- Sc6Cu7Zn16 (space group Fm-3m, no. 225): DFT (r2SCAN) reflectance at a wavelength of 450 nm 50 %, reflectance at a wavelength of 550 nm 59 %, reflectance at a wavelength of 633 nm 59 %, reflectance at a wavelength of 650 nm 60 %
- Sn2TeS (space group R-3m): r²SCAN+rVV10 elastic constant C11 92.9 GPa, elastic constant C12 28.8 GPa, elastic constant C13 39.3 GPa, elastic constant C33 73.3 GPa, elastic constant C44 49.8 GPa, elastic constant C14 20.3 GPa
- Ba3SnGe2O8 (space group P-3m1, no. 164): DFT (r2SCAN) formation energy from the elements -2.34 eV per atom
- CaPS3 (space group R-3, no. 148): r²SCAN+D3(BJ) hole effective mass (harmonic mean over directions) 1.468 m0
- Ta8In (space group I4/mmm, no. 139), using the Ta8Al cell parameters: DFT (PBEsol) wavenumber of the lowest-lying optical phonon at the Brillouin zone centre (negative if imaginary) 74.18 1/cm
- Ba3Rh2Ga9 (space group Immm, no. 71): DFT (r2SCAN) per-atom electron population of the occupied Ba(5p) states 5.9, band center ε_5p − EF of occupied Ba states -13.70 eV, per-atom electron population of the occupied Rh(4d) states 8.5, band center ε_4d − EF of occupied Rh states -2.27 eV, per-atom electron population of the occupied Ga(4s) states 1.2, band center ε_4s − EF of occupied Ga states -6.20 eV
- Sr3GaP3 (space group Cmce, no. 64), temperature: 300: hybrid DFT (HSE06) κL along the highest-κL direction (BTE, HSE06, 300 K) 2.49 W/m-K, orientation-averaged phonon thermal conductivity at room temperature excluding phonon-isotope scattering (BTE with the HSE06 hybrid functional) 2.24 W/m-K, fractional four-phonon scattering rate Γ4/Γ_tot of heat-carrying phonons at room temperature from the HSE06 Boltzmann transport equation (BTE) 5.9 %, HSE06 BTE mean free path Λ50 at 50% thermal conductivity accumulation at room temperature 50.8 nm, lattice contribution to the a-axis thermal conductivity at room temperature (HSE06 + BTE) 1.99 W/m-K, BTE-calculated LTC along the b axis at room temperature using HSE06 2.22 W/m-K
- MgSiP2 (space group Pna21): r²SCAN with HSE06 band edges p-type limit of EF − EV 0.35 eV, n-type doping limit (E_CBM − EF) 0.12 eV
- Ru2PtAl4 (space group I4/mmm, no. 139): DFT (r2SCAN) bulk elastic modulus 202 GPa
- Cd5SnS4Se2 (space group P-3m1), on the lattice of Pb5SnS4Se2: hybrid DFT (HSE06) computed energy band gap 0.54 eV
- PuIr3B2 (space group P6/mmm, no. 191), Ir-193 Mossbauer data: DFT (r2SCAN) iridium isomer shift referenced to metallic iridium -0.13 mm/s
- BaO2 (barium peroxide) (space group C2/c, no. 15), electrons in the conduction band: HSE06 + spin-orbit coupling max. power factor/τ (Seebeck magnitude ≥ 100 μV/K, T = 600 K) 28 ×10¹⁰ W/(m K² s)
- chalcopyrite silver aluminum selenide (space group I-42d, no. 122), P atom occupying a Se lattice site (PSe), site fraction 1/16: BLYP (remark: doubtful: it includes the strain energy of another functional's geometry) ΔE_sub 1.47 eV
- GdMoO4Cl (space group C2/m, no. 12), absolute temperature 300 K: DFT (r2SCAN) 50% quantile of the κL-weighted phonon frequency distribution 43 1/cm, 90% quantile of the κL-weighted phonon frequency distribution 184 1/cm
- BaSrAgBi (space group F-43m, no. 216): r²SCAN and r²SCAN+rVV10 largest ωLO among the polar modes 109 1/cm
- TiRhIr6 (space group Fm-3m, no. 225): DFT (r2SCAN) plasma energy 6.72 eV, r.m.s. Fermi speed 6.04 ×10⁵ m/s, resistivity–mean free path product (ρλ) 7.46 ×10⁻¹⁶ Ω m²
- Co3Ni2Al5 (space group R-3m): DFT (r2SCAN) bulk elastic modulus 175 GPa
- TiPd2 (space group I4/mmm, no. 139): MEAM (force field) wavenumber of the lowest-lying optical phonon at the Brillouin zone centre (negative if imaginary) 162.1 1/cm
- SnS2 (tin disulfide) (space group Pa-3, no. 205): r²SCAN+rVV10 computed energy band gap 0.00 eV; vs expt.: SnS2 (P-3m1): band gap = 2.21 eV (single crystal, grown by chemical vapor transport)
- TiAl5 (space group P2/m): DFT (r2SCAN) net magnetic moment μ 0.00 μB/atom
- a-ZnO-SnO2-Ga2O3 (molar ratio 59.5:32.4:8.1): r²SCAN+rVV10 (remark: a learned potential made the glass; this method failed its lab check; its conductivities tend to be low) κAF at 600 K 0.888 W/m-K
- Cu2Ge (space group P-62m, no. 189): DFT (r2SCAN) formation energy from the elements 0.12 eV per atom
- Au2AlGaS4 (space group I-4, no. 82): AM05 formation energy from the elements -0.42 eV per atom
- Na2BrI (space group R-3m, no. 166): MS0 formation energy from the elements -1.61 eV per atom